Simulation summary

orthorhombic Nb4SnC2 (No. 63) by r2SCAN meta-GGA => total magnetization 0.00 μB per formula unit
tetragonal UCo2Si2 (No. 139) by r2SCAN meta-GGA => total magnetic moment 0.35 μB per formula unit
Li8N2Te (I41md) by r2SCAN meta-GGA => net moment 0.00 μB/formula unit
orthorhombic ScCoP (No. 62) by DFT (PBE) => total spin moment 0.01 μB/formula unit
tetragonal FeCoNi6 (No. 123) by r2SCAN meta-GGA => net magnetic moment 9.33 μB per formula unit
orthorhombic Fe3Co (No. 65) by DFT (PBEsol) => total magnetic moment 9.23 μB per formula unit
BaSr2Au (R3m) by r2SCAN meta-GGA => total magnetization per formula unit 0.00 Bohr magnetons
α-gallium(III) phosphate (No. 152) by HSE06 hybrid DFT => magnetic moment 0.00 μB per formula unit
tetragonal VNbO4 (No. 113) by r2SCAN meta-GGA (remark: other calculations of this phase find no net moment) => magnetic moment 2.00 μB per formula unit
cubic CsTlMnCl6 (No. 216) by r2SCAN+U => magnetic moment per formula unit 0.00 μB
inverse spinel CuGa2O4 (Imma) by r2SCAN meta-GGA => total spin moment per formula unit 0.00 μB
tetragonal Ni2F7 (No. 139) by r2SCAN meta-GGA => magnetic moment 1.01 μB per formula unit
Fe3Al2Cr3O12 (R3) by r2SCAN meta-GGA => magnetic moment 8.0 μB per formula unit
tetragonal Mg2GeTe4 (No. 82) by r2SCAN+rVV10 => net magnetic moment 0.00 μB per formula unit
tetragonal NaTi4Ta14Re16Bi4 (No. 123) by r2SCAN meta-GGA => total magnetic moment 0.00 μB/formula unit
Ba2RuTaO6 (P4/mmm) by r2SCAN meta-GGA (remark: another spin order may be lower) => total magnetic moment 1.12 μB per formula unit
tetragonal Cs2KZrF6 (No. 139) by r2SCAN meta-GGA (remark: the magnetic order is undecided) => total magnetic moment 0.00 μB/formula unit
cubic BaSrFeBiO6 (No. 216) by DFT (PBE) (remark: not the ground state) => net magnetic moment 2.96 μB per formula unit
hexagonal Cs3ReF8 (No. 186) by r2SCAN meta-GGA => total spin moment 2.00 μB/formula unit
hexagonal Gd3Co11B4 (No. 191) by r2SCAN meta-GGA => total magnetic moment 10.71 μB per formula unit
BaHfF6 (Cmme) by r2SCAN+rVV10 => total magnetization 0.00 μB per formula unit
cubic Ag3(SeO4)Cl (No. 215) by r2SCAN meta-GGA => net magnetic moment 0.00 μB per formula unit
monoclinic LiY2RuO6 (No. 14) by DFT (PBEsol) (remark: another spin order may be lower) => magnetic moment 3.0 μB per formula unit
wurtzite mercury(II) selenide by r2SCAN+rVV10 => net moment per formula unit 0.00 μB